cubic MgSr3O in Pm-3m; BLYP; minimum optical phonon frequency ω_min at the Γ point (imaginary modes negative) 86.64 cm-1
rhombohedral Zn2Hf3Y2 in R3m; r2SCAN; Fermi-level DOS including spin-orbit effects 0.54 per eV per atom; cohesive energy per atom with spin-orbit coupling (SOC) 4.30 eV per atom
tetragonal Al2BeSiAs4 in I-42m; r2SCAN; volume per atom 21 Å³ per atom
Cs3Ta(O2)4 in I-42m; r2SCAN; highest longitudinal-optic (LO) polar mode frequency 882 cm-1
tetragonal MnZr2Mg in P4/mmm; r2SCAN; Fermi-level density of states 0.67 per eV per atom
Lu3Ga5O12 in Ia-3d, O vacancy; r²SCAN with HSE06 band edges (remark: further charges may be stable); PL FWHM (300 K, hole capture, initial charge +1) 0.68 eV
monoclinic IrSbP in P2_1/c, under biaxial strain of +1.5% in the (001) plane; r2SCAN; minimum optical phonon frequency ω_min at the Γ point (imaginary modes negative) 99.91 cm-1
monoclinic RuMgLi2O4 in P2/m; r2SCAN; electron effective mass in a direction tilted 4 degrees from the c axis 2.3 m₀; effective electron mass at 4° to the a* axis 4.6 m₀; electron effective mass along b 5.2 m₀